formula	symmetry	theory	result
MnSbSe₂Br	Pnma	r²SCAN+rVV10	mean energy of the filled selenium 4p states measured from the valence band edge -2.84 eV; bromine 4p occupation number per atom 5.6; mean energy of the filled bromine 4p states measured from the valence band edge -2.92 eV
KCuPuSe₃	Cmcm	r²SCAN+rVV10	mean energy of the filled plutonium 5f states measured from the valence band edge -1.39 eV; selenium 4p occupation number per atom 4.6; mean energy of the filled selenium 4p states measured from the valence band edge -2.48 eV